According to GGA-PBEsol, Ta3W2Al6 (space group Cmmm) has an enthalpy of formation of -0.1 eV atom⁻¹. At the r²SCAN level, TaRhZn (space group P-62m) (no spin) shows an enthalpy of formation of -0.4 eV atom⁻¹. At the BEEF-vdW level, Ba5SrTe2Se4 (space group C2/m) shows an enthalpy of formation of -2.0 eV atom⁻¹. According to WC, AlInSSe2 (space group Cc, #9) (remark: doubtful: it includes the strain energy of another functional's geometry) has an enthalpy of formation of -0.7 eV atom⁻¹.